Calculated properties

At the PBE level, SrMn2Si2 (I4/mmm) shows a volume of the conventional unit cell of 178.1 Å³ and a number of formula units Z of 2. At the r2SCAN+U level, LaNiO2(O2) (P-1) shows a cell volume (6 atoms) of 77.34 Å³ and a volume per atom of 12.89 Å³. At the PET-OMat-S (machine-learned potential) level, Hf2Ti3CN4 (I4mm) shows a volume of the unit cell of 214.1 Å³ and a number of formula units Z of 2. At the GFN1-xTB (tight binding) level, GeSi3 (R3m) shows a volume of the conventional unit cell (hexagonal axes) of 540.3 Å³ and a number of formula units Z of 6. According to rev-vdW-DF2+U, Cu2InScO4 (P-3m1) has a cell volume V (8 atoms) of 106.8 Å³. At the r²SCAN level, Ba2UMnS5O (I4mm) shows a conventional cell volume (Z = 2) of 468.4 Å³. At the r²SCAN level, LiCu2 (Fd-3m) shows a unit cell volume (24 atoms) of 319.7 Å³. At the PET-OMat-S (machine-learned potential) level, InGa3As2Bi2 (Pmm2) shows a volume of the conventional unit cell of 240.2 Å³ and a number of formula units Z of 1. At the optB88-vdW level, diamond cubic Si (Fd-3m) shows a conventional cell volume of 163.0 Å³ and a number of atoms in the cell of 8. According to r²SCAN, TaPtSi (Pnma) has a unit cell volume of 181.0 Å³ and a number of formula units Z of 4. According to r²SCAN, MnCu14Zn (Amm2) has a volume of the conventional unit cell of 377.3 Å³ and a number of atoms in the cell of 32. At the r2SCAN+rVV10 level, Cs3TaTe2Po2 (Fmm2) shows a cell volume V of 1547 Å³ and a number of formula units Z of 4. According to PBE, ordered In0.8Al0.2P0.6As0.4 (R3m) has a unit cell volume (hexagonal axes, 30 atoms) of 793.2 Å³. According to r²SCAN, Ba2Ir2S5 (R-3m) has a cell volume V (hexagonal axes, Z = 3) of 589.4 Å³ and a volume per atom of 21.83 Å³. At the WC level, Ba2Pb4TiO8 (I4/mmm) shows a unit cell volume of 542.3 Å³ and a number of formula units Z of 2. According to r²SCAN, fluorite-type AuGa2 has a unit-cell volume (Z = 4) of 227.8 Å³. According to PBEsol, CaMg3La2Ni4 (C222) has a cell volume V (20 atoms) of 400.3 Å³. At the r2SCAN+rVV10 level, WRu4 (I4/m) shows a unit cell volume of 139.2 Å³ and a number of formula units Z of 2. According to MACE-MPA-0 (machine-learned potential), Hf2CoRu3Si4 (C222) has a volume of the unit cell (Z = 2) of 303.6 Å³ and a volume per atom of 15.18 Å³. At the r²SCAN level, BaNbF7 (Pa-3) shows a unit cell volume (72 atoms) of 971.3 Å³. At the PBEsol level, La2AuZnSi2 (P-6m2) shows a cell volume of 134.2 Å³, a number of formula units Z of 1 and a volume per atom of 22.36 Å³. At the HSE06 level, Ti2CuAl3 (R-3m) shows a unit cell volume (hexagonal axes) of 273.3 Å³, a number of formula units Z of 3 and a volume per atom of 15.18 Å³. At the RPBE level, antifluorite K2O (Fm-3m) shows a unit cell volume (12 atoms) of 293.4 Å³. At the PBEsol level, SrPtSn2Ge (I4mm) shows a cell volume V of 237.3 Å³ and a number of atoms in the cell of 10.